Calculated properties

crystal & symmetry & functional & result \\
\hline
Sr2CuFeN2 & P42/mnm & r2SCAN & D$_{calc}$ 5.09 g/cm³; atomization energy per atom 4.17 eV per atom \\
BaZnS2 & Pnma & r2SCAN+rVV10 & electric field gradient V$_{zz}$ at Ba -3.26 ×10²¹ V/m²; Ba quadrupolar asymmetry parameter η$_{Q}$ 0.66; Ba quadrupolar coupling constant C$_{Q}$ (absolute value) 18.6 MHz; highest Ba NQR frequency 9.96 MHz; electric field gradient V$_{zz}$ at Zn -6.35 ×10²¹ V/m²; Zn quadrupolar asymmetry parameter η$_{Q}$ 0.00 \\